tetragonal MgAu3Al2 (P4/mmm, tetragonal) was studied in r²SCAN, where its reflectance at a wavelength of 450 nm equals 81 %, its reflectance at a wavelength of 550 nm equals 82 %, its reflectance at a wavelength of 633 nm equals 81 % and its reflectance at a wavelength of 650 nm equals 81 %.
Within r²SCAN+rVV10, Te2Se (P63/mmc) is found to have a reflectance at a wavelength of 450 nm of 78 %, a reflectance at a wavelength of 550 nm of 81 %, a reflectance at a wavelength of 633 nm of 82 % and a reflectance at a wavelength of 650 nm of 82 %.
Y2Cu3AgGa4 (P-4m2) was studied in r²SCAN, where its reflectance at a wavelength of 450 nm equals 49 %, its reflectance at a wavelength of 550 nm equals 51 %, its reflectance at a wavelength of 633 nm equals 68 % and its reflectance at a wavelength of 650 nm equals 69 %.
Within r²SCAN, orthorhombic NbMnNiIr (Pmmm, orthorhombic) is found to have a reflectance at a wavelength of 450 nm of 63 %, a reflectance at a wavelength of 550 nm of 62 %, a reflectance at a wavelength of 633 nm of 62 % and a reflectance at a wavelength of 650 nm of 62 %.